According to AMSET without the carriers' screening of phonons (r²SCAN's bands fitted to HSE06's, with spin-orbit coupling), AgCd$_{2}$GaSe$_{2}$S$_{2}$ (Cm) has a ratio of POP to total scattering rate for holes in the pristine crystal at T = 600 K of 93 %, a best-to-worst-axis S²σ ratio at 600 K from AMSET, at the hole concentration that maximises the best-axis S²σ of 7.9, a maximum p-type power factor along the best axis at 600 K from AMSET of 8.9 μW/(cm K²), a hole conductivity σ$_{p}$ from AMSET (10¹⁹ holes/cm³, 600 K) of 14 S/cm and an AMSET-calculated mobility at 600 K for a hole concentration of 10¹⁹ cm⁻³ of 8 cm² V⁻¹ s⁻¹.

At the AMSET without the carriers' screening of phonons (r²SCAN's bands fitted to HSE06's, with spin-orbit coupling) level, AgIn5Te8 (P-42m) shows a ratio of POP to total scattering rate for holes in the pristine crystal at T = 600 K of 88 %, a best-to-worst-axis S²σ ratio at 600 K from AMSET, at the hole concentration that maximises the best-axis S²σ of 250.7, a maximum p-type power factor along the best axis at 600 K from AMSET of 19.0 μW/(cm K²), a hole conductivity σ$_{p}$ from AMSET (10¹⁹ holes/cm³, 600 K) of 22 S/cm and an AMSET-calculated mobility at 600 K for a hole concentration of 10¹⁹ cm⁻³ of 14 cm² V⁻¹ s⁻¹.

At the AMSET without the carriers' screening of phonons (r²SCAN's bands fitted to HSE06's, with spin-orbit coupling) level, wurtsalt ZnZrN$_{2}$ shows a ratio of POP to total scattering rate for holes in the pristine crystal at T = 600 K of 96 %, a best-to-worst-axis S²σ ratio at 600 K from AMSET, at the hole concentration that maximises the best-axis S²σ of 2.3, a maximum p-type power factor along the best axis at 600 K from AMSET of 11.7 μW/(cm K²), a hole conductivity σ$_{p}$ from AMSET (10¹⁹ holes/cm³, 600 K) of 30 S/cm and an AMSET-calculated mobility at 600 K for a hole concentration of 10¹⁹ cm⁻³ of 19 cm² V⁻¹ s⁻¹.

According to AMSET without the carriers' screening of phonons (r²SCAN's bands fitted to HSE06's, with spin-orbit coupling), Zn2TeSe (R3m) has a ratio of POP to total scattering rate for holes in the pristine crystal at T = 600 K of 94 %, a best-to-worst-axis S²σ ratio at 600 K from AMSET, at the hole concentration that maximises the best-axis S²σ of 10.1, a maximum p-type power factor along the best axis at 600 K from AMSET of 10.7 μW/(cm K²), a hole conductivity σ$_{p}$ from AMSET (10¹⁹ holes/cm³, 600 K) of 61 S/cm and an AMSET-calculated mobility at 600 K for a hole concentration of 10¹⁹ cm⁻³ of 38 cm² V⁻¹ s⁻¹.

At the AMSET without the carriers' screening of phonons (r²SCAN's bands fitted to HSE06's, with spin-orbit coupling) level, chalcopyrite CuGaTe2 (I-42d) shows a ratio of POP to total scattering rate for holes in the pristine crystal at T = 600 K of 89 %, a best-to-worst-axis S²σ ratio at 600 K from AMSET, at the hole concentration that maximises the best-axis S²σ of 1.1, a maximum p-type power factor along the best axis at 600 K from AMSET of 30.0 μW/(cm K²), a hole conductivity σ$_{p}$ from AMSET (10¹⁹ holes/cm³, 600 K) of 120 S/cm and an AMSET-calculated mobility at 600 K for a hole concentration of 10¹⁹ cm⁻³ of 75 cm² V⁻¹ s⁻¹.